First-principles data

PET-OMat-S (machine-learned potential) gives the Sr-Au-Ga compound Sr2Au3Ga in Pmm2 a volume of the unit cell of 155.3 Å³, a number of formula units Z of 1 and a volume per atom of 25.89 Å³.
r²SCAN predicts that Na2Zr9O6N6 in C2/m has a volume of the unit cell of 588.3 Å³ and a number of atoms in the cell of 46.
PBE predicts that lanthanum rhodium boride (LaRh3B2) in P6/mmm has a volume of the unit cell (6 atoms) of 82.86 Å³ and a volume per atom of 13.81 Å³.
PBE+D3(BJ) predicts that AlB3N4 in Imm2 has a volume of the unit cell of 164.5 Å³ and a number of formula units Z of 2.
vdW-DF-C09 gives spinel CdGa2O4 in Fd-3m a volume of the unit cell of 650.5 Å³ and a number of atoms in the cell of 56.
PBEsol gives LaTaO2Se2 in R-3m a volume of the unit cell (hexagonal axes, 18 atoms) of 330.1 Å³.
r²SCAN+rVV10 predicts that antiperovskite Sr3SbN has a volume of the unit cell of 137.6 Å³, a number of formula units Z of 1 and a volume per atom of 27.52 Å³.
PBEsol gives the Co-Cu compound Co2Cu3 in R-3m a volume of the unit cell (hexagonal axes) of 164.2 Å³ and a number of atoms in the cell of 15.